Calculated properties

Crystal & Space group & Functional & Remark & Result & expt. \\
\hline
K$_2$ReBr$_6$ & C2/m & r²SCAN+rVV10 & - & ΔE$_{hull}$ 0.0 meV per atom; atomization energy per atom 3.26 eV/atom; calculated density 4.52 g/cm3; ΔE$_f$ with SOC -1.167 eV/atom & K2ReBr6 (Fm-3m): formation enthalpy = -1036 kJ/mol (single crystal, 298 K); K2ReBr6 (J1_1 type, Fm-3m): density = 4.4 g/cm³ (X-ray density) \\
RbKCu$_4$Cl$_4$I$_2$ & Pm & HSE06 & - & cell volume per atom 28.3 Å^3/atom & - \\
Ti$_4$Mo$_3$Pd & Pmmm & r²SCAN & - & reflectance at a wavelength of 450 nm 54 %; reflectance at a wavelength of 550 nm 57 %; reflectance at a wavelength of 633 nm 60 %; reflectance at a wavelength of 650 nm 60 % & - \\
CuHfNS & R$\bar{3}$m & HSE06 & - & computed direct band gap 2.87 eV; computed fundamental gap including spin–orbit effects 1.79 eV; computed lowest direct energy gap with spin–orbit effects 2.82 eV & - \\
Y2Ir4GaSi3 & P-4m2 & r²SCAN & - & shear modulus G 58.1 GPa; elastic modulus 158 GPa; Poisson's coefficient ν 0.36; calculated density 10.9 g/cm3; hydrostatic bulk modulus 187 GPa; universal elastic anisotropy (A$_U$) 0.20 & - \\
Ca$_2$ZnN$_2$(001)/cubic HfO$_2$(111) interface & - & r²SCAN+rVV10 & - & ideal work of separation 0.97 J m⁻²; shortest distance across the interface 1.97 angstrom; interfacial dipole shift -1.52 eV & - \\
TbCdSn$_2$(2 1 1) surface & P4/mmm & r²SCAN & - & E$_{surf}$ 0.68 J m⁻² & - \\
TiTa$_2$Cr & P4/mmm & r²SCAN & - & unscreened Drude plasma frequency ħω_p 5.81 eV; minimum unscreened plasma energy over polarizations 4.29 eV; position of the lowest plasmon resonance 20.21 eV; solar energy absorption of an opaque layer 39 %; T$_{vis}$ of a 10 nm film 21 %; hyperbolic bandwidth 0.00 eV & - \\
Rb$_3$Ta$_2$AsS$_{11}$ & Cc & r²SCAN+rVV10 & - & ΔE$_{hull}$ 0.0 meV per atom; atomization energy per atom 4.30 eV/atom; calculated density 3.96 g/cm3; ΔE$_f$ with SOC -0.997 eV/atom & - \\
TlBa2Cu2CmO7 & Pmm2 & r²SCAN shifted to the HSE06 gap & - & RI at 589 nm (along a) 2.80; refractive index n$_b$ at 589 nm 2.34; refractive index at 589 nm for light polarized along c 2.81 & - \\
AgScIr$_2$O$_6$ & C2/m & r²SCAN & the magnetic order is undecided & net magnetization 0.01 μ_B/atom & - \\
VTe$_2$ & C2/m & r²SCAN+rVV10 & - & V-site V$_{zz}$ 3.38 ×10²¹ V/m²; V-site field-gradient asymmetry parameter 0.42; absolute value of eQV_zz/h at the vanadium nucleus 4.25 MHz; highest pure quadrupole resonance frequency of vanadium 0.894 MHz & - \\